Formula, Space group, Theory, Result
Cs2RbTlCl4, I4/mmm, PET-OMat-S+D3(BJ) (machine-learned potential), cell volume (Z = 2) 616.7 Å³
GaAlNi₁₀As₂, I4/mmm, PBEsol, cell volume 329.6 Å³; number of formula units Z 2